Calculated properties

HSE06 run on MgCoSn in P4/nmm (remark: other calculations of this phase find no net moment) finished: net magnetic moment = 1.80 μB per formula unit
r2SCAN run on HfPt5Zn in P4/mmm finished: magnetic moment = 0.00 μB/formula unit
r2SCAN run on SrEu2NpO6 in C2/m finished: magnetic moment = 0.00 μB/formula unit
r2SCAN run on Ba3In(BO3)3 in R-3 finished: magnetic moment per formula unit = 0.00 μB